Simulation summary

In$_4$HgAs$_4$S (space group R3m)
functional: r2SCAN+D3(BJ)
formation energy: -0.36 eV/atom

AgNaCl$_6$ (space group R$\bar{3}$)
functional: DFT-r2SCAN
formation energy: -0.52 eV/atom

Cd$_2$LaMg (space group Fm$\bar{3}$m)
functional: MACE-MPA-0 (machine-learned potential)
formation energy: -0.35 eV/atom

CdAg$_2$GeO$_4$ (space group P2/c)
functional: DFT-r2SCAN
formation energy: -1.08 eV/atom

Ag$_2$La$_2$Ca (space group P4/mbm)
functional: DFT-r2SCAN
formation energy: -0.21 eV/atom

Rb$_4$Hf$_2$O$_2$F$_{10}$ (space group Pnnm)
functional: r2SCAN+rVV10
formation energy: -3.43 eV/atom

Zn$_2$Ir$_2$NbTiMg$_2$ (space group P$\bar{4}$m2)
functional: DFT-r2SCAN
formation energy: -0.44 eV/atom

ordered Ba$_{0.5}$Sr$_{0.5}$C$_2$ (space group Cm), periodic 1/1 multilayer
functional: DFT (LDA)
formation energy: 0.17 eV/atom

In$_3$AgAs$_2$Se$_2$ (space group P$\bar{4}$m2)
functional: r2SCAN+rVV10
formation energy: -0.42 eV/atom

Sn$_2$ZnO$_5$ (space group Cmcm)
functional: DFT-r2SCAN
formation energy: -1.73 eV/atom

Sc2CoCu2 (space group I4/mmm)
functional: DFT-r2SCAN
formation energy: -0.27 eV/atom

BiAlO$_3$ (space group P$\bar{3}$m1)
functional: MACE-MPA-0 (machine-learned potential)
formation energy: -1.80 eV/atom